r²SCAN gives trigonal SrCu₂GeS₄ (space group P3₂21) a S_vib(50 K) of 29.6 J/(mol K), a S_vib(100 K) of 89.6 J/(mol K), a S_vib(200 K) of 188.0 J/(mol K), a S_vib(298 K) of 257.6 J/(mol K), a S_vib(600 K) of 390.4 J/(mol K) and a S_vib(1000 K) of 491.2 J/(mol K).